DFT results

With r2SCAN with HSE06 band edges, we obtain for a H interstitial (H_i) in alpha-calcium hydride (in the growth that favours it most) a formation energy in the +1 charge state with the Fermi level at the valence band maximum of -0.41 eV, a formation energy in the 0 charge state with the Fermi level at the valence band maximum of 2.54 eV and a formation energy in the -1 charge state with the Fermi level at the valence band maximum of 4.32 eV.
Calculations on Be-site Al (Al_Be) in Zn3BeS4 [No. 121] (in the growth that favours it most) with r2SCAN with HSE06 band edges (remark: further charges may be stable) yield a formation energy in the +1 charge state with the Fermi level at the valence band maximum of -2.10 eV and a formation energy in the -1 charge state with the Fermi level at the valence band maximum of 5.25 eV.
With r2SCAN with HSE06 band edges, we obtain for the H interstitial (H_i) in Nb2Pd3Se8 [No. 55] (in the growth that favours it most) a formation energy in the +1 charge state with the Fermi level at the valence band maximum of 0.63 eV, a formation energy in the 0 charge state with the Fermi level at the valence band maximum of 1.51 eV and a formation energy in the -1 charge state with the Fermi level at the valence band maximum of 2.63 eV.
Calculations on Se-site F (F_Se) in orthorhombic bismuth selenide (site 4c at 0.22 0.25 0.3, in the growth that favours it most) with r2SCAN+rVV10 with HSE06 band edges (remark: further charges may be stable) yield a formation energy in the +1 charge state with the Fermi level at the valence band maximum of -0.49 eV and a formation energy in the -1 charge state with the Fermi level at the valence band maximum of 2.45 eV.